DFT results

La5Cu4Ag (P4/mmm) | r²SCAN | interband ε2 (0.5 eV): 35 | interband ε2 (0.75 eV): 26 | interband ε2 (1 eV): 20 | interband ε2 (1.25 eV): 16 | interband ε2 (1.5 eV): 16 | interband ε2 (2 eV): 14
Co21Ge2B6 (Fm-3m) | r2SCAN+DMFT at 600 K with a fixed double counting | resistivity's change with a tenth of the assumed scattering rate: 43 % | paramagnet's electronic thermal conductivity at 600 K by DMFT: 17.7 W/(m K)
(11-20)-oriented Ga38As33 surface (P31m) | r2SCAN+rVV10 | surface energy: 1.0 J/m2
Tl2SiTe4 (Pnma) | r2SCAN+rVV10 | formation energy: -0.2 eV/atom
WCo2Pt (I-4m2) | r²SCAN | elastic constant (C11): 318 GPa | elastic constant (C12): 221 GPa | elastic constant (C13): 194 GPa | elastic constant (C33): 446 GPa | elastic constant (C44): 163 GPa | elastic constant (C66): 181 GPa
ordered K0.5Li0.5TaO3 (Fm-3m) | r²SCAN | electron effective mass: 0.42 m_e
Ta5W17GeSb (P4mm) | r²SCAN | magnetic moment: 0.0 μB/atom
CaScPt2 (Amm2) | HSE | volume: 21 Å³/atom
BiCrWO6 (P4_2nm), at 600 kelvin | r2SCAN+U | cubic forces at classical thermal displacements percent of harmonic: 20 | four phonon percent of heat carrying phonons scattering: 19 | tunnelling percent of conductivity: 40
AgAlP2S6 (C2) | r2SCAN+rVV10 | nearest neighbours (P–S): 2.04 Å | nearest neighbours (Al–S): 2.45 Å | nearest neighbours (Ag–S): 2.73 Å
KTlUCl6 (P-31c) | r2SCAN+U | sizes of spin moments (with spin-orbit coupling, U): 1.77 μB | net spin moment (with spin-orbit coupling): 1.90 μB per formula unit
U2Co3Si (P63/mmc), +3.6% biaxial strain in the (0001) plane | r²SCAN (remark: doubtful) | energy relative to the unstrained cell: 32.55 meV/atom | mean in-plane stress, positive in tension: 9.697 GPa
FeSi (iron monosilicide) (P6_3/mmc) | PBEsol+DMFT | largest lasting moment of a d shell in the paramagnet: 1.020 μB | largest instantaneous moment of a d shell: 1.908 μB | mass enhancement of the quasiparticles: 2.462
MoGa3 (C2/m) | r²SCAN | electrons per atom (filled shells, Mo 4d): 5.6 | band centre from the Fermi level (filled shells, Mo 4d): -2.11 eV | electrons per atom (filled shells, Ga 4s): 1.0 | band centre from the Fermi level (filled shells, Ga 4s): -6.66 eV | electrons per atom (filled shells, Ga 4p): 2.0 | band centre from the Fermi level (filled shells, Ga 4p): -4.21 eV
Cs2ThBrCl5 (I4mm) | r2SCAN+rVV10 | volume: 34 Å³/atom
BiInNbTe5 (P1) | r2SCAN+rVV10 | magnetic moment: 0.0 μB/atom
(100)-oriented WZnAl2 surface (I-4m2), 3.7-Å-thick slab | GGA-PBEsol | surface energy: 2.3 J/m2
Na3Pm2AcS6 (C2/m) | r2SCAN+rVV10 shifted to the HSE06 gap (remark: 4f levels left out) | onset of direct absorption at 1 per μm: 3.76 eV | calculated onset above band gap: 0.53 eV | onset of direct absorption at 10 per μm: 3.84 eV | direct absorption at 589 nm: 0.00 per μm | efficiency of an ideal solar cell 0.5 μm thick by direct absorption: 0.5 %
BiScIrO6 (P-31c) | r²SCAN | quadrupole coupling size (Sc): 8.64 MHz | highest NQR line (Sc): 1.85 MHz | field gradient Vzz (O): 8.38 ×10²¹ V/m² | field gradient's asymmetry (O): 0.37 | quadrupole coupling size (O): 5.19 MHz | highest NQR line (O): 1.52 MHz
Rb3YSb2O6 (P-3m1) | r²SCAN | energy above hull: 0.0 meV/atom | cohesive energy: 4.53 eV/atom | density: 4.69 g/cm³ | formation energy with spin-orbit coupling: -2.153 eV/atom
Hf2ZrSi (Cmcm) | r²SCAN | plasma frequency: 3.38 eV | rms Fermi velocity: 3.57 ×10⁵ m/s | resistivity times mean free path: 15.8 ×10⁻¹⁶ Ω m² | lowest plasma frequency: 2.09 eV | highest plasma frequency: 4.35 eV | resistivity times mean free path along best axis: 9.53 ×10⁻¹⁶ Ω m²
1T-niobium disulfide, [11-20] axis strained by +2%, remaining dimensions unchanged | GFN1-xTB (tight binding) | density of states within about 0.2 eV of the Fermi level: 1.153 states/eV per atom | mean Fermi velocity: 1.965 10⁵ m/s | energy relative to the unstrained cell: 2.607 meV/atom | uniaxial stress, positive in tension: 2.190 GPa
Ho2O2Se (0001) (P-3m1)/FeAs2 (010) (Pnnm) junction | r2SCAN+rVV10 | work of separation: 0.519 J/m² | shortest distance across: 1.87 Å | interface dipole: -1.01 eV
ordered Sc0.25Ga0.25Al0.5N (P3m1), -1% [0001] uniaxial strain | GGA-PBEsol | energy relative to the unstrained cell: 0.842 meV/atom | uniaxial stress, positive in tension: -2.295 GPa